First-principles data

At the r²SCAN level, SbSiTe3 (R-3) shows a formation energy from the elements of -0.1 eV/atom.
At the r2SCAN+D4 level, cesium lithium iodide (CsLiI2) (P4/nmm) shows a formation energy from the elements of -1.8 eV/atom.